DFT results

When YHOSe [P2₁/m] is calculated with DFT-r2SCAN, the wavenumber of the lowest-lying optical phonon at the Brillouin zone centre (negative if imaginary) is 96.14 cm-1.
When chalcopyrite ZnSiAs₂ [I4̄2d] is calculated with vdW-DF-cx, the V/N is 22.2 A^3/atom.
When RhNi₈Fe₂ [C2/m] is calculated with DFT-r2SCAN, the Fe 3d contribution to N(EF) in states per eV per Fe atom is 0.50, the Ni 3d contribution to N(EF) in states per eV per Ni atom is 0.88 and the Rh 4d contribution to N(EF) in states per eV per Rh atom is 0.49.
We ran r2SCAN+rVV10 shifted to the HSE06 gap on Se₂F [P1] and found that its static index of refraction (electronic only) is 2.95, its ε∞ is 8.72, its refractive index at 589 nm is 3.22, its Δn (long-wavelength limit) is 0.687, its refractive-index anisotropy at 589 nm is 0.373 and its direct-transition absorption onset at α = 1 × 10⁴ cm⁻¹ is 1.71 eV.
We ran r2SCAN+rVV10 on InBiS₂ [R3̄m] and found that its average on-site force constant of Bi is 71 N/m, its average on-site force constant of In is 27 N/m and its average on-site force constant of S is 53 N/m.
When Al₁₅Mg₂Ba₂ [R3̄m] is calculated with DFT-r2SCAN, the lightness (L*) is 90, the redness (a*) is 0.00, the color parameter b* is 0.00 and the C* (CIELAB color) is 1.
When GaNaTe₂ [I4/mcm] is calculated with DD-r2SCANH with spin-orbit coupling, the computed E_gap is 0.95 eV.
We ran r2SCAN+rVV10 on Rb2CaMgBr6 [Fm-3m] and found that its energy above the ground-state hull is 25 meV atom⁻¹, its E_coh is 3.47 eV atom⁻¹ and its theoretical density is 3.66 g cm⁻³.
We ran DFT-r2SCAN on TiHf₂P₂ [P4/mbm] and found that its absorptive part of the interband relative permittivity at 0.5 eV is 84, its absorptive part of the interband relative permittivity at 0.75 eV is 62, its absorptive part of the interband relative permittivity at 1 eV is 46, its absorptive part of the interband relative permittivity at 1.25 eV is 33, its absorptive part of the interband relative permittivity at 1.5 eV is 22 and its absorptive part of the interband relative permittivity at 2 eV is 16.
We ran SevenNet-0 (machine-learned potential) on Co₂Ta₂Hf₃ [C2/m] and found that its V/N is 17.6 A^3/atom.
When MnMoN [Pmn21] (double counting: following, bands: r2scan, kelvin: 600) is calculated with r2SCAN+DMFT at 600 K, the percentage of magnetic-ion-derived states at the poorer edge of the DMFT gap Eg, reported as 0 if Eg is zero or set by a wide band is 0.00 %.
We ran r2SCAN+U on the (001) VTiO₄ surface [C2/m] (O-terminated, with VO beneath) and found that its computed energy gap at the surface is 0.78 eV.
We ran DFT-r2SCAN on Y₂TbSmN₄ [P2/m] and found that its closest Y–N contact distance is 2.45 angstrom, its closest Tb–N contact distance is 2.48 angstrom and its closest Sm–N contact distance is 2.49 angstrom.
We ran r2SCAN+rVV10 on Pb₆Sb₂AsI₃ [C2/m] and found that its mean Bader atomic volume of lead is 29.1 Å^3, its mean Bader atomic volume of antimony is 37.9 Å^3, its mean Bader atomic volume of arsenic is 30.9 Å^3 and its mean Bader atomic volume of iodine is 44.6 Å^3.
When V₂O₃F₃ [P1] is calculated with r2SCAN+U, the effective electron mass along a direction 8° from [010] is 3.5 m₀, the electron effective mass along a direction 8° from [100] is 3.9 m₀ and the effective mass of electrons along the ab-plane normal is 29 m₀.
We ran DFT-r2SCAN on Ag3Cr2O8 [Cmce] and found that its closest Cr–O contact distance is 1.64 angstrom and its closest Ag–O contact distance is 2.17 angstrom.
When Ir-193 Mossbauer data on Ir₂Nb₅Ta [P4̄m2] is calculated with DFT-r2SCAN, the δ(Ir) relative to metallic Ir is 1.61 mm/s.
We ran r2SCAN+rVV10 on the (010) C₁₅H₁₅Cl₅Cu₅N₃S₃ surface [Cm] (H-terminated, with H, CN, C₂H₂ and Cl beneath) and found that its surface energy per unit area is 0.34 J m-2.
When ZrCuBa₂N₃ [Cmce] is calculated with DFT-r2SCAN, the magnetization M is 0.00 μB per atom.
When the (310) AuTlTe surface [Pbca] is calculated with DFT-r2SCAN, the surface energy per unit area is 0.15 J m-2.
We ran DFT (LDA) on Ca₂NaSbO [P4/mmm] (remark: without LO-TO splitting) and found that its highest optical phonon frequency at Γ is 382 cm-1.
We ran r2SCAN+rVV10 on Na4NdHo3Te8 [R-3m] (remark: 4f levels left out) and found that its energy above the ground-state hull is 3 meV atom⁻¹, its theoretical density is 5.82 g cm⁻³ and its heat of formation with spin-orbit effects included is -1.548 eV atom⁻¹.
We ran r2SCAN+rVV10 on As₂OS₂ [P1̄] (orbitals: As O S) and found that its E_exf per unit area is 21.2 meV/Å², its proportion of arsenic s states at the top of the valence band of a free-standing single layer is 12 %, its proportion of arsenic p states at the top of the valence band of a free-standing single layer is 17 %, its proportion of oxygen s states at the top of the valence band of a free-standing single layer is 0.00 %, its proportion of oxygen p states at the top of the valence band of a free-standing single layer is 19 % and its proportion of sulfur s states at the top of the valence band of a free-standing single layer is 0.00 %.
We ran DFT-r2SCAN on CaTiSe2 [P21/m] and found that its theoretical density is 4.53 g cm⁻³, its E_hull (compound itself excluded from the hull) is 73 meV atom⁻¹, its E_coh is 4.69 eV atom⁻¹ and its density of states at the Fermi level is 0.02 per eV per atom.
When Sn₃S₂Te₄ [P3m1] is calculated with rev-vdW-DF2, the V/N is 28.3 A^3/atom.
When AuLa₄Se₃ [P2/c] is calculated with r2SCAN+rVV10, the DOS at EF with SOC is 0.72 per eV per atom.
We ran r2SCAN+U shifted to the HSE06 gap on CaInCr2O8 [I-4m2] and found that its static index of refraction (electronic only) is 2.32, its ε∞ is 5.38, its refractive index at 589 nm is 3.65, its Δn (long-wavelength limit) is 0.388, its refractive-index anisotropy at 589 nm is 1.431 and its direct-transition absorption onset at α = 1 × 10⁴ cm⁻¹ is 2.04 eV.
When PtCs₂F₆ [P3̄m1] is calculated with DFT-r2SCAN, the average Cs vibrational frequency ωav is 64 cm-1, the average Pt vibrational frequency ωav is 184 cm-1 and the average F vibrational frequency ωav is 301 cm-1.
We ran DFT-r2SCAN on ScIr2Al2 [P4/mbm] and found that its lightness (L*) is 76, its redness (a*) is 0.00, its color parameter b* is 3 and its C* (CIELAB color) is 3.
We ran DFT-r2SCAN on the (101̄4) alpha-GaLiO₂ surface [R3̄m] and found that its surface ionization energy is 6.05 eV.
We ran HSE06+BSE on SrRhO6Cl [P312] and found that its excitation energy of the lowest-lying bright excitonic state is 2.600 eV.
We ran DFT-PBEsol on HfSi2GeO8 [Cmm2] and found that its computed E_gap is 2.63 eV.